Simulation summary

DFT (r2SCAN) predicts that Cu2InBS4 [I-4, No. 82] has a strongest IR peak position of 583 cm⁻¹, an integrated molar absorption coefficient of the strongest IR band of 1130 km/mol, a sum of IR intensities of 2402 km/mol and a frequency of the highest polar LO mode of 606 cm⁻¹. HSE06, as a correction to r2SCAN+rVV10 gives the Mg4CdTe5(001) surface [I-4m2, No. 119] (against: water) a surface ionisation potential at the HSE06 level of 5.95 eV and a surface electron affinity χ calculated with HSE06 of 2.93 eV. DFT (r2SCAN) gives interstitial Fe in amorphous Ta2O5 (mean over sites) (remark: the same calculation in HSE06 failed its lab check; a learned potential made the glass) a (4+/3+) transition level above the valence band of 0.15 eV, a (3+/2+) triple donor level above the valence band of 1.61 eV, a (2+/+) double donor level above the valence band of 3.17 eV and a (+/0) donor level above the valence band of 3.66 eV. DFT (r2SCAN) predicts that CaAlTaO5 [C2/c, No. 15] has a formation enthalpy of -3.32 eV atom⁻¹. DFT (r2SCAN) predicts that La2Pd8P [Amm2, No. 38] has a σ_abs/V for a small spherical nanoparticle in water at λ = 400–700 nm of 16 μm²/μm³ and a σ_abs/V for a small spherical nanoparticle in water at λ = 700–1350 nm of 4.6 μm²/μm³. hybrid DFT (HSE06) predicts that SrCo(CO3)2 [P-1, No. 2] has a largest unsigned sphere-projected magnetic moment among cobalt sites of 2.66 Bohr magnetons. EAM (force field) gives NiCuAl [Imma, No. 74] (remark: doubtful: it relaxed to a cell whose proportions differ from the given one's by over 8%) a minimum optical phonon frequency ω_min at the Γ point (imaginary modes negative) of -120.2 cm⁻¹. r2SCAN+rVV10 predicts that RbHf2Cl9 [P2/c, No. 13] has a minimum Hf–Cl interatomic distance of 2.34 Å and a minimum Rb–Cl interatomic distance of 3.46 Å. r2SCAN+rVV10 gives AgBi2Se4 [C2/m, No. 12] an imaginary part of the interband dielectric function at 0.5 eV of 21, an imaginary part of the interband dielectric function at 0.75 eV of 11, an imaginary part of the interband dielectric function at 1 eV of 7.3, an imaginary part of the interband dielectric function at 1.25 eV of 5.4, an imaginary part of the interband dielectric function at 1.5 eV of 6.6 and an imaginary part of the interband dielectric function at 2 eV of 6.5. DFT (r2SCAN) gives LaCuIn [P-62m, No. 189] an EFG tensor eigenvalue V_zz for La of 5.03 ×10²¹ V/m², an EFG asymmetry parameter η at the La site of 0.43, a magnitude of the La quadrupole coupling constant of 25.1 MHz, a highest ν_NQR(La) of 5.27 MHz, an EFG tensor eigenvalue V_zz for In of 6.16 ×10²¹ V/m² and an EFG asymmetry parameter η at the In site of 0.19. DFT (r2SCAN) predicts that Sc2CrPd9 [P4/mmm] has a magnetic moment of 0.00 Bohr magnetons per atom. DFT (PBEsol) predicts that InSiP [R3m, No. 160] has a K_0 of 72 GPa. DFT (r2SCAN) predicts that K2(H2O2)(C2O4) [C2/c, No. 15] has a calculated E_g of 4.02 eV. DFT (r2SCAN) gives RbAgRe2O8 [C2/m] a formation enthalpy of -1.69 eV atom⁻¹. DFT (r2SCAN) gives RbTl2In3F12 [R-3m, No. 166] a convex hull distance ΔE_hull of 16 meV atom⁻¹, a cohesive energy E_c of 3.93 eV atom⁻¹, a ρ_calc of 5.30 g/cc and a DFT+SOC formation energy of -2.644 eV atom⁻¹. DFT (r2SCAN) gives Fe2Ga9 [P2_1/c, No. 14] a logarithmic derivative of the magnetic moment with respect to volume of 3.48 and a K of 76.9 GPa. SG4 predicts that WTiAl10 [P312] has a cell volume per atom of 15.5 A^3/atom. DFT (r2SCAN) gives WRuCoNi [Pmmm] (+3% biaxial strain in the (001) plane, other dimensions held) a minimum optical phonon frequency ω_min at the Γ point (imaginary modes negative) of 104.8 cm⁻¹. r2SCAN+rVV10 gives BaHI2 [C2/m, No. 12] an electron effective mass m_e* along the b direction of 0.51 mₑ, an electron effective mass at 9° from the a axis of 0.75 mₑ and an effective mass of electrons at an angle of 9° to the normal of the ab plane of 1.6 mₑ. DFT (r2SCAN) predicts that Ba2GaSnTaON2 [P4/nmm] has a ρ_calc of 7.18 g/cc, an E_hull (compound itself excluded from the hull) of 113 meV atom⁻¹, a cohesive energy E_c of 5.19 eV atom⁻¹ and a total density of states (TDOS) at E_F of 0.08 per eV per atom. DFT (r2SCAN) predicts that Rh2InAs [P2_1/c, No. 14] has a Rh 4d PDOS at E_F (states/eV/Rh atom) of 0.44, an In 5s PDOS at E_F (states/eV/In atom) of 0.057, an In 5p PDOS at E_F (states/eV/In atom) of 0.29, an As 4s PDOS at E_F (states/eV/As atom) of 0.041 and an As 4p PDOS at E_F (states/eV/As atom) of 0.28. WC predicts that Cu substituting for Pt (site 1 of 2) in Ba6Pt2PdAu [R3] (1 in 6) has a DOS within ~0.4 eV of E_F of 0.554 states/eV per atom. r2SCAN+rVV10 gives C18H16FN [P-1, No. 2] a convex hull distance ΔE_hull of 201 meV atom⁻¹, a cohesive energy E_c of 5.12 eV atom⁻¹ and a ρ_calc of 1.40 g/cc. DFT (r2SCAN) predicts that RbTbO2 [R-3m, No. 166] has an EFG tensor eigenvalue V_zz for Rb of -12.4 ×10²¹ V/m², an EFG asymmetry parameter η at the Rb site of 0.00, a magnitude of the Rb quadrupole coupling constant of 39.9 MHz and a highest ν_NQR(Rb) of 19.9 MHz. r2SCAN+rVV10 shifted to the HSE06 gap gives NdSmBr5 [P21/m] a long-wavelength index of refraction of 2.35, a high-frequency relative permittivity of 5.51, a real part of the complex refractive index at 589 nm of 2.13, a long-wavelength Δn of 0.332, a double refraction for 589 nm light of 0.408 and a lowest photon energy with direct absorption coefficient α_dir ≥ 1 μm⁻¹ of 1.08 eV. PET-OMat-S (machine-learned potential) gives MgCdS2 [Cm, No. 8] a relative energy E_rel (reference: Pmc21 ordering) of 1.812 meV atom⁻¹. r2SCAN+U+rVV10 gives Co3O2(TeO3) [P-1] a calculated E_g of 1.85 eV. optB88-vdW predicts that In2SnSi3O11 [P1, No. 1] (remark: doubtful: it includes the strain energy of another functional's geometry) has a formation enthalpy of -2.26 eV atom⁻¹. r2SCAN shifted to the HSE06 gap gives K2SrNb6F18 [R-3, No. 148] a refractive index perpendicular to the c axis at 589 nm of 3.27 and a RI at 589 nm (along c) of 3.52. rev-vdW-DF2 gives CuZnGa2Al(NH3)Se5S [Pmn2_1, No. 31] an exfoliation energy (E_exf) of 22.4 meV/Å^2. DD-RSH-CAM gives N on Te's site in CsTmZnTe3 [Cmcm] (site 8f at 0 0.38 0.55) (remark: 4f levels left out) a (+/-) transition level above the valence band of 0.51 eV and a (+/-) transition level below the conduction band of 1.96 eV. r2SCAN+rVV10 predicts that La3RuSb [Pnma] has a magnitude of the Sb quadrupole coupling constant of 17.5 MHz and a highest ν_NQR(Sb) of 5.10 MHz.